DFT results

## Sb2ScAlO6 (No. 12)
DFT-PBEsol results
unit cell volume (Z = 2): 248.4 Å³

## TaLi2N2 (No. 164)
DFT-r2SCAN results
unit cell volume (5 atoms): 46.10 Å³
volume per atom: 9.220 Å³

## HgCdMgSe3 (No. 156)
r2SCAN+SOC results
unit cell volume: 168.5 Å³
number of formula units Z: 1

## Al2Au2SSe3 (No. 5)
DFT-PBEsol results
unit cell volume: 358.4 Å³
number of formula units Z: 2

## YNaTeSe (No. 156)
r2SCAN+rVV10 results
unit cell volume (8 atoms): 226.6 Å³
volume per atom: 28.33 Å³

## alpha-rhombohedral B
MACE-MPA-0 (machine-learned potential) results
unit cell volume (hexagonal axes): 258.2 Å³
number of atoms in the cell: 36

## PdCoRuSi6 (No. 156)
DFT-PBEsol results
unit cell volume (9 atoms): 128.6 Å³

## TlHBr2 (No. 140)
DFT-PBEsol results
unit cell volume (16 atoms): 426.5 Å³
volume per atom: 26.66 Å³

## L12 GaPt3 (No. 221)
DFT-PBEsol results
unit cell volume: 58.96 Å³
number of formula units Z: 1

## TaSiC2 (No. 156)
PET-OMAD-S (machine-learned potential) results
unit cell volume (Z = 2): 97.44 Å³

## Li2Mg2BiAs (P-4m2)
DFT-r2SCAN results
unit cell volume (Z = 1): 136.2 Å³

## Sb3Se3O (No. 176)
DFT-PBEsol results
unit cell volume (14 atoms): 359.0 Å³
volume per atom: 25.64 Å³

## BiNa6Sb (No. 129)
r2SCAN+rVV10 results
unit cell volume: 421.1 Å³
number of atoms in the cell: 16
volume per atom: 26.32 Å³

## ScPd5Zn4 (P4/mmm)
DFT-PBEsol results
unit cell volume: 144.3 Å³
number of formula units Z: 1

## PbSi5N8 (R-3m)
DFT-PBEsol results
unit cell volume (hexagonal axes): 394.8 Å³
number of formula units Z: 3

## Ga7P6As (No. 160)
DFT-PBE results
unit cell volume (hexagonal axes, 42 atoms): 892.8 Å³

## TiVNi6 (P63/mmc)
DFT-r2SCAN results
unit cell volume: 178.9 Å³
number of formula units Z: 2

## ZnLa2O4 (No. 138)
DFT-r2SCAN results
unit cell volume (28 atoms): 394.5 Å³

## Mg4TiPt5 (P4/mmm)
DFT-r2SCAN results
unit cell volume (10 atoms): 154.9 Å³
volume per atom: 15.49 Å³

## RuO2 (No. 205)
DFT-PBEsol results
unit cell volume (Z = 4): 111.9 Å³

## Ga2Fe2S5 (No. 164)
r2SCAN+rVV10 results
unit cell volume: 170.1 Å³
number of formula units Z: 1
volume per atom: 18.90 Å³

## Ag5Zn2 (P-1)
DFT-PBEsol results
unit cell volume (7 atoms): 111.2 Å³

## AlB7P8 (No. 187)
PBE+D3(BJ) results
unit cell volume (Z = 1): 257.1 Å³

## InAlP2 (I-42d)
DFT-r2SCAN results
unit cell volume: 365.9 Å³
number of formula units Z: 4

## Ti2CN (No. 156)
GFN1-xTB (tight binding) results
unit cell volume (Z = 3): 114.4 Å³
volume per atom: 9.532 Å³

## RbKCdO2 (I4mm)
DFT-PBEsol results
unit cell volume: 226.4 Å³
number of atoms in the cell: 10
volume per atom: 22.64 Å³

## CuNi3Co3 (No. 8)
DFT-r2SCAN results
unit cell volume (Z = 2): 150.3 Å³

## Zn5CoO6 (No. 156)
DFT-PBEsol results
unit cell volume: 141.2 Å³
number of atoms in the cell: 12

## Cu3AgPd2 (No. 123)
BEEF-vdW results
unit cell volume (Z = 1): 87.08 Å³
volume per atom: 14.51 Å³

## NbThC2 (No. 166)
DFT-r2SCAN results
unit cell volume (hexagonal axes, Z = 3): 174.6 Å³

## Pd2ZrP2 (No. 164)
DFT-r2SCAN results
unit cell volume (5 atoms): 82.80 Å³

## SiGe11 (No. 156)
DFT-PBEsol results
unit cell volume (Z = 1): 270.3 Å³
volume per atom: 22.53 Å³